{"compound": "V2BAs", "space_group": "No. 166", "method": "PBE", "conventional cell volume (hexagonal axes) [Å³]": 151.6, "number of formula units Z": 3}
{"compound": "Ag2CuAl2", "space_group": "No. 71", "method": "PBE", "conventional cell volume [Å³]": 159.0, "number of atoms in the cell": 10}
{"compound": "BC4N", "space_group": "No. 156", "method": "r2SCANh", "unit cell volume [Å³]": 68.64, "number of formula units Z": 2}
{"compound": "BaScZn4", "space_group": "No. 47", "method": "LDA", "unit cell volume (6 atoms) [Å³]": 119.3, "volume per atom [Å³]": 19.88}